{"compound": "Cs2Pa3ReO12", "space_group": "R-3m", "method": "r2SCAN", "unit cell volume (hexagonal axes, Z = 3) [Å³]": 1043, "volume per atom [Å³]": 19.32}
{"compound": "Hf3CO2", "space_group": "Immm", "method": "MACE-MPA-0 (machine-learned potential)", "volume of the conventional unit cell (Z = 2) [Å³]": 147.7, "volume per atom [Å³]": 12.31}
{"compound": "BaRh2Sb2", "space_group": "I4/mmm", "method": "r2SCAN", "unit cell volume [Å³]": 249.9, "number of atoms in the cell": 10, "volume per atom [Å³]": 24.99}
{"compound": "Bi15Sc16TcO48", "space_group": "R3", "method": "r2SCAN", "volume of the unit cell (hexagonal axes) [Å³]": 3254, "number of formula units Z": 3}
{"compound": "SrMgGe", "space_group": "F-43m", "method": "SevenNet-l3i5 (machine-learned potential)", "volume of the unit cell [Å³]": 353.4, "number of atoms in the cell": 12}
{"compound": "Ni3Pd2Al", "space_group": "C2/m", "method": "PET-OMat-S (machine-learned potential)", "unit cell volume [Å³]": 153.2, "number of atoms in the cell": 12, "volume per atom [Å³]": 12.77}
{"compound": "Nd2FeCrO6", "space_group": "P4/mmm", "method": "PET-OMat-S (machine-learned potential)", "unit cell volume [Å³]": 118.2, "number of atoms in the cell": 10}
{"compound": "LaSn2", "space_group": "I4_1/amd", "method": "PBE", "cell volume V [Å³]": 706.8, "number of atoms in the cell": 24, "volume per atom [Å³]": 29.45}
{"compound": "Rh3Ru", "space_group": "Pm-3m", "method": "OFR2", "unit cell volume [Å³]": 54.06, "number of formula units Z": 1}
{"compound": "Pd5Sn", "space_group": "R32", "method": "HSE06", "unit cell volume (hexagonal axes) [Å³]": 281.1, "number of formula units Z": 3, "volume per atom [Å³]": 15.62}
{"compound": "BaMgW2O8", "space_group": "I-4m2", "method": "r2SCAN", "volume of the conventional unit cell (24 atoms) [Å³]": 390.6}
{"compound": "Sr2Zn3Ge", "space_group": "Cm", "method": "r2SCAN", "unit cell volume (Z = 2) [Å³]": 278.6}
{"compound": "L10 FeNi", "method": "r2SCAN-L", "unit cell volume [Å³]": 22.31, "number of atoms in the cell": 2}
{"compound": "Y2W2O7", "space_group": "R3m", "method": "r2SCAN", "unit cell volume (hexagonal axes, 66 atoms) [Å³]": 807.2}
{"compound": "θ-alumina", "method": "PBE", "conventional cell volume (Z = 4) [Å³]": 193.1, "volume per atom [Å³]": 9.656}
{"compound": "CoPdAs", "space_group": "Pnma", "method": "PET-OMat-S (machine-learned potential)", "conventional cell volume [Å³]": 165.4, "number of atoms in the cell": 12, "volume per atom [Å³]": 13.78}
{"compound": "WRuB4", "space_group": "P-6m2", "method": "r2SCAN", "cell volume V (6 atoms) [Å³]": 55.25}
{"compound": "C8H12Cl2N6O4", "space_group": "C2/c", "method": "r2SCAN+rVV10", "unit cell volume (128 atoms) [Å³]": 1157, "volume per atom [Å³]": 9.040}
{"compound": "PdCd", "space_group": "Pm-3m", "method": "LDA", "unit cell volume [Å³]": 32.30, "number of formula units Z": 1}
{"compound": "Cu2SiSe3", "space_group": "Cm", "method": "r2SCAN", "volume of the conventional unit cell (12 atoms) [Å³]": 248.7}
{"compound": "scandium tantalate", "space_group": "C2/m", "method": "MACE-MPA-0 (machine-learned potential)", "volume of the conventional unit cell [Å³]": 337.0, "number of atoms in the cell": 24, "volume per atom [Å³]": 14.04}
{"compound": "AlB2-type tantalum diboride", "space_group": "P6/mmm", "method": "r2SCAN", "cell volume V [Å³]": 27.42, "number of atoms in the cell": 3}
{"compound": "Al4AsN3", "space_group": "P-43m", "method": "MACE-MPA-0+D3(BJ) (machine-learned potential)", "cell volume V (8 atoms) [Å³]": 100.8}
{"compound": "PbSi2C2Sn", "space_group": "P3m1", "method": "rev-vdW-DF2", "unit cell volume (12 atoms) [Å³]": 200.3}
{"compound": "Nb15Cr", "space_group": "Cmmm", "method": "GFN1-xTB (tight binding)", "unit-cell volume (Z = 2) [Å³]": 588.3}
{"compound": "MgSiN2", "space_group": "P3m1", "method": "r2SCAN", "unit cell volume (Z = 1) [Å³]": 43.25}
{"compound": "CsRb2MnF6", "space_group": "P-1", "method": "PBE+U", "unit cell volume [Å³]": 208.8, "number of formula units Z": 1, "volume per atom [Å³]": 20.88}
{"compound": "Pb2Mg2S3Se", "space_group": "Pmm2", "method": "AM05", "unit cell volume [Å³]": 235.4, "number of atoms in the cell": 8}
{"compound": "Mn24Si8O32BrF15", "space_group": "P1", "method": "r2SCAN+U", "conventional cell volume [Å³]": 980.8, "number of formula units Z": 1, "volume per atom [Å³]": 12.26}
{"compound": "Zn6S3Se2Te", "space_group": "P3m1", "method": "SevenNet-l3i5+D3(BJ) (machine-learned potential)", "cell volume V (Z = 1) [Å³]": 264.1, "volume per atom [Å³]": 22.01}
{"compound": "MoSeTe", "space_group": "P2_1/m", "method": "PBE+D3(BJ)", "cell volume [Å³]": 268.5, "number of atoms in the cell": 12}
{"compound": "matlockite-type lead fluoroiodide", "method": "r2SCAN", "cell volume V (Z = 2) [Å³]": 166.4, "volume per atom [Å³]": 27.73}